Bi12FeO20 [I222, #23], 300 K by r2SCAN+U => median phonon mean free path for heat conduction 8.4 nm, median group speed of heat-conducting phonon modes 1.5 km/s, median τ of heat-carrying phonons 4.6 ps
bixbyite In2O3 [Ia-3], C on O's site next to Zr on In's site by HSE (remark: the host may rearrange around C_O–Zr_In(+5); C_O–Zr_In(+5) may not be converged) => metastable (6+/5+) defect level above the top of the valence band 0.83 eV, metastable (6+/5+) defect level below the bottom of the conduction band 1.77 eV, metastable (5+/4+) defect level above the top of the valence band 1.98 eV, metastable (5+/4+) defect level below the bottom of the conduction band 0.62 eV
FeIrCl6 [P-31c, #163] by r2SCAN+U+rVV10 => basal-plane hole effective mass 4.4 m_e, hole effective mass along c 4.9 m_e
La2Ru3B5 [C2, #5] by r²SCAN => free-carrier plasma energy without interband screening 1.97 eV, minimum unscreened ħω_p over polarizations 1.24 eV, lowest plasmon energy 13.99 eV, total solar absorptance of an opaque surface 51 %, daylight transmission at 10 nm thickness 27 %, spectral width of the indefinite-permittivity range 0.00 eV